compound & symmetry & functional & remark & result \\
\hline
YBi(BO3)2 & R-3 & DFT-r2SCAN & - & volume of the conventional unit cell (hexagonal axes, 30 atoms) 373.2 Å³; volume per atom 12.44 Å³ \\
SrYAgSe3 & C2/m & DFT-PBEsol & - & unit cell volume (24 atoms) 603.2 Å³ \\
CuLaOTe & P4/nmm & DFT-r2SCAN & - & unit cell volume 163.7 Å³; number of formula units Z 2 \\
C2Cs2FeO6 & C2/m & r²SCAN+U & - & unit cell volume 341.4 Å³; number of atoms in the cell 22; volume per atom 15.52 Å³ \\
YPdAu4 intermetallic & F-43m & HISS & - & unit cell volume (Z = 4) 458.9 Å³; volume per atom 19.12 Å³ \\
As2CSr & R-3m & DFT-r2SCAN & - & volume of the unit cell (hexagonal axes, Z = 3) 408.7 Å³; volume per atom 34.06 Å³ \\
LiY2RuO6 & P21/c & DFT-r2SCAN & not the ground state & cell volume V (Z = 2) 225.0 Å³ \\
Hf2Nb3C3Te4 & P3m1 & DFT-PBE & - & cell volume V 250.0 Å³; number of atoms in the cell 12; volume per atom 20.83 Å³ \\